Within DFT (r2SCAN), AgAu4Ga (#74) is found to have an intensity reflection coefficient at 450 nm of 56 %, an intensity reflection coefficient at 550 nm of 77 %, an intensity reflection coefficient at 633 nm of 84 % and an intensity reflection coefficient at 650 nm of 84 %. Within DFT (r2SCAN), ZnGa2Al (P4/mmm) is found to have an intensity reflection coefficient at 450 nm of 92 %, an intensity reflection coefficient at 550 nm of 92 %, an intensity reflection coefficient at 633 nm of 91 % and an intensity reflection coefficient at 650 nm of 90 %. TbRu2CP (Cmcm) was studied in DFT (r2SCAN), where its intensity reflection coefficient at 450 nm equals 48 %, its intensity reflection coefficient at 550 nm equals 48 %, its intensity reflection coefficient at 633 nm equals 48 % and its intensity reflection coefficient at 650 nm equals 49 %. CaZrSb2 (R-3m) was studied in r2SCAN+rVV10, where its intensity reflection coefficient at 450 nm equals 37 %, its intensity reflection coefficient at 550 nm equals 30 %, its intensity reflection coefficient at 633 nm equals 34 % and its intensity reflection coefficient at 650 nm equals 37 %. CrNi2Pt (#123) was studied in DFT (r2SCAN), where its intensity reflection coefficient at 450 nm equals 66 %, its intensity reflection coefficient at 550 nm equals 71 %, its intensity reflection coefficient at 633 nm equals 68 % and its intensity reflection coefficient at 650 nm equals 68 %. Within DFT (r2SCAN), ScAu2In2 (#59) is found to have an intensity reflection coefficient at 450 nm of 55 %, an intensity reflection coefficient at 550 nm of 60 %, an intensity reflection coefficient at 633 nm of 63 % and an intensity reflection coefficient at 650 nm of 62 %. Within DFT (r2SCAN), Ca2Ir2Zn3Ga (#8) is found to have an intensity reflection coefficient at 450 nm of 58 %, an intensity reflection coefficient at 550 nm of 62 %, an intensity reflection coefficient at 633 nm of 61 % and an intensity reflection coefficient at 650 nm of 61 %. Within DFT (r2SCAN), Nb2PdS5 (#12) is found to have an intensity reflection coefficient at 450 nm of 35 %, an intensity reflection coefficient at 550 nm of 34 %, an intensity reflection coefficient at 633 nm of 31 % and an intensity reflection coefficient at 650 nm of 31 %. TiCuGaGe (#129) was studied in DFT (r2SCAN), where its intensity reflection coefficient at 450 nm equals 52 %, its intensity reflection coefficient at 550 nm equals 51 %, its intensity reflection coefficient at 633 nm equals 49 % and its intensity reflection coefficient at 650 nm equals 49 %. Sc3Pd3Al2 (#193) was studied in DFT (r2SCAN), where its intensity reflection coefficient at 450 nm equals 48 %, its intensity reflection coefficient at 550 nm equals 54 %, its intensity reflection coefficient at 633 nm equals 57 % and its intensity reflection coefficient at 650 nm equals 57 %. Within DFT (r2SCAN), TiV5Pd2 (#115) is found to have an intensity reflection coefficient at 450 nm of 58 %, an intensity reflection coefficient at 550 nm of 65 %, an intensity reflection coefficient at 633 nm of 67 % and an intensity reflection coefficient at 650 nm of 68 %. Within DFT (r2SCAN), tetragonal Heusler Rh2FeSn is found to have an intensity reflection coefficient at 450 nm of 58 %, an intensity reflection coefficient at 550 nm of 58 %, an intensity reflection coefficient at 633 nm of 52 % and an intensity reflection coefficient at 650 nm of 52 %. Within DFT (r2SCAN), MgIr4B3 (#47) is found to have an intensity reflection coefficient at 450 nm of 43 %, an intensity reflection coefficient at 550 nm of 39 %, an intensity reflection coefficient at 633 nm of 41 % and an intensity reflection coefficient at 650 nm of 42 %. YBiPdSe3 (#63) was studied in r2SCAN+rVV10, where its intensity reflection coefficient at 450 nm equals 44 %, its intensity reflection coefficient at 550 nm equals 44 %, its intensity reflection coefficient at 633 nm equals 44 % and its intensity reflection coefficient at 650 nm equals 44 %. Sr2RhPdAl6 (#166) was studied in DFT (r2SCAN), where its intensity reflection coefficient at 450 nm equals 52 %, its intensity reflection coefficient at 550 nm equals 55 %, its intensity reflection coefficient at 633 nm equals 51 % and its intensity reflection coefficient at 650 nm equals 51 %. Mg2RhBi (#123) was studied in DFT (r2SCAN), where its intensity reflection coefficient at 450 nm equals 60 %, its intensity reflection coefficient at 550 nm equals 64 %, its intensity reflection coefficient at 633 nm equals 71 % and its intensity reflection coefficient at 650 nm equals 73 %. Ba2Mo2N5 (#12) was studied in DFT (r2SCAN), where its intensity reflection coefficient at 450 nm equals 27 %, its intensity reflection coefficient at 550 nm equals 29 %, its intensity reflection coefficient at 633 nm equals 30 % and its intensity reflection coefficient at 650 nm equals 30 %. Pt2IrTe6 (C2/m) was studied in r2SCAN+rVV10, where its intensity reflection coefficient at 450 nm equals 45 %, its intensity reflection coefficient at 550 nm equals 44 %, its intensity reflection coefficient at 633 nm equals 45 % and its intensity reflection coefficient at 650 nm equals 45 %. Within DFT (r2SCAN), HfPd5Al (P4/mmm) is found to have an intensity reflection coefficient at 450 nm of 63 %, an intensity reflection coefficient at 550 nm of 58 %, an intensity reflection coefficient at 633 nm of 55 % and an intensity reflection coefficient at 650 nm of 54 %. NiIrZn2 (#123) was studied in DFT (r2SCAN), where its intensity reflection coefficient at 450 nm equals 59 %, its intensity reflection coefficient at 550 nm equals 58 %, its intensity reflection coefficient at 633 nm equals 59 % and its intensity reflection coefficient at 650 nm equals 59 %. MgInGa (F-43m) was studied in DFT (r2SCAN), where its intensity reflection coefficient at 450 nm equals 73 %, its intensity reflection coefficient at 550 nm equals 67 %, its intensity reflection coefficient at 633 nm equals 56 % and its intensity reflection coefficient at 650 nm equals 55 %. Y4Ru2Au (#166) was studied in DFT (r2SCAN), where its intensity reflection coefficient at 450 nm equals 49 %, its intensity reflection coefficient at 550 nm equals 54 %, its intensity reflection coefficient at 633 nm equals 60 % and its intensity reflection coefficient at 650 nm equals 61 %. Au4Zn2Sn3 (#12) was studied in DFT (r2SCAN), where its intensity reflection coefficient at 450 nm equals 74 %, its intensity reflection coefficient at 550 nm equals 74 %, its intensity reflection coefficient at 633 nm equals 76 % and its intensity reflection coefficient at 650 nm equals 76 %. Ba3Zn2Ga3 (#63) was studied in DFT (r2SCAN), where its intensity reflection coefficient at 450 nm equals 52 %, its intensity reflection coefficient at 550 nm equals 46 %, its intensity reflection coefficient at 633 nm equals 50 % and its intensity reflection coefficient at 650 nm equals 49 %. Within DFT (r2SCAN), Ba3Ga2Pb2 (#71) is found to have an intensity reflection coefficient at 450 nm of 44 %, an intensity reflection coefficient at 550 nm of 50 %, an intensity reflection coefficient at 633 nm of 49 % and an intensity reflection coefficient at 650 nm of 48 %. Within DFT (r2SCAN), Y2ScAuO (#123) is found to have an intensity reflection coefficient at 450 nm of 45 %, an intensity reflection coefficient at 550 nm of 56 %, an intensity reflection coefficient at 633 nm of 48 % and an intensity reflection coefficient at 650 nm of 48 %. Sc2NiZn16 (R3m) was studied in DFT (r2SCAN), where its intensity reflection coefficient at 450 nm equals 57 %, its intensity reflection coefficient at 550 nm equals 54 %, its intensity reflection coefficient at 633 nm equals 55 % and its intensity reflection coefficient at 650 nm equals 55 %. BaMgSn6 (P4/mmm) was studied in DFT (r2SCAN), where its intensity reflection coefficient at 450 nm equals 58 %, its intensity reflection coefficient at 550 nm equals 61 %, its intensity reflection coefficient at 633 nm equals 59 % and its intensity reflection coefficient at 650 nm equals 60 %. Sr2AgZn4Sn3 (#115) was studied in DFT (r2SCAN), where its intensity reflection coefficient at 450 nm equals 55 %, its intensity reflection coefficient at 550 nm equals 55 %, its intensity reflection coefficient at 633 nm equals 52 % and its intensity reflection coefficient at 650 nm equals 51 %. Within DFT (r2SCAN), Y3ScRh4 (#123) is found to have an intensity reflection coefficient at 450 nm of 30 %, an intensity reflection coefficient at 550 nm of 43 %, an intensity reflection coefficient at 633 nm of 54 % and an intensity reflection coefficient at 650 nm of 56 %. Ca2Au (Pnma) was studied in DFT (r2SCAN), where its intensity reflection coefficient at 450 nm equals 67 %, its intensity reflection coefficient at 550 nm equals 70 %, its intensity reflection coefficient at 633 nm equals 67 % and its intensity reflection coefficient at 650 nm equals 67 %. Within DFT (r2SCAN), TiTa5C6 (#12) is found to have an intensity reflection coefficient at 450 nm of 30 %, an intensity reflection coefficient at 550 nm of 42 %, an intensity reflection coefficient at 633 nm of 57 % and an intensity reflection coefficient at 650 nm of 58 %.